Calculated properties

Li2Sr3Nb4O13 [I4/mmm]; DFT-r2SCAN; unit cell volume (44 atoms) 545.6 Å³
Na3LiCe2S6 [C2/m]; DFT-r2SCAN; unit cell volume 546.2 Å³; number of formula units Z 2; volume per atom 22.76 Å³
NiAgIn3 [P3m1]; DFT-PBE; unit cell volume (Z = 1) 103.7 Å³
wurtzite BeTe; DFT-r2SCAN; unit cell volume 90.81 Å³; number of atoms in the cell 4; volume per atom 22.70 Å³
ZrSn3Se8 [P2/m]; r²SCAN+D3(BJ); unit cell volume 316.5 Å³; number of formula units Z 1
orthorhombic PdTl2F3Br [Amm2]; DFT-r2SCAN; conventional cell volume (Z = 2) 308.9 Å³
orthorhombic HgAg2GeSe4 [Pmn21]; r²SCAN+rVV10; unit-cell volume (Z = 2) 416.0 Å³
Hf2ZrVSi4 [Pmm2]; DFT-PBEsol; conventional cell volume (8 atoms) 130.7 Å³